Simulation summary

crystal	symmetry	method	remark	result
CAl4F6O	R3m	HSE06+D3(BJ)	-	unit cell volume (hexagonal axes, Z = 3) 662.9 Å³
Ta2MoWS8	P3m1	PBE+D3(BJ)	-	unit cell volume 217.0 Å³; number of formula units Z 1; volume per atom 18.08 Å³
MgSc3O	Pm-3m	r²SCAN	-	unit cell volume (5 atoms) 89.85 Å³
PdNi2AuIn6	Pm	r²SCAN	-	unit cell volume 194.1 Å³; number of atoms in the cell 10; volume per atom 19.41 Å³
GaAlCs2S4	C2	PBEsol	-	unit cell volume 482.5 Å³; number of formula units Z 2
Pr4N2Se3	C2/c	r²SCAN	-	unit cell volume (Z = 4) 893.2 Å³; volume per atom 24.81 Å³
ordered InP0.25Sb0.5As0.25	Pm	PBE	-	unit cell volume 253.7 Å³; number of atoms in the cell 8
Ga2AsBi	I-42d	MACE-MPA-0 (machine-learned potential)	-	unit cell volume (Z = 4) 449.3 Å³
Ti3Sc2Ge4	Pnma	r²SCAN	-	unit cell volume 623.5 Å³; number of atoms in the cell 36; volume per atom 17.32 Å³
PtTe2	P-3m1	LDA	-	unit cell volume 72.48 Å³; number of atoms in the cell 3
AlY3N	Pm-3m	vdW-DF3-opt2	-	unit cell volume 106.7 Å³; number of atoms in the cell 5
Ga3AlN4	Pmn21	r²SCAN	-	unit cell volume 178.1 Å³; number of formula units Z 2
iron (Fe)	Fm-3m	PET-OMat-S (machine-learned potential)	-	unit cell volume 41.32 Å³; number of atoms in the cell 4
VMoN	P3m1	LDA	-	unit cell volume (Z = 1) 33.21 Å³
VWS2Se2	P3m1	PBE+D3(BJ)	-	unit cell volume 109.5 Å³; number of atoms in the cell 6
Cr2NiSe4	Fd-3m	PBE	doubtful	unit cell volume 1093 Å³; number of formula units Z 8; volume per atom 19.52 Å³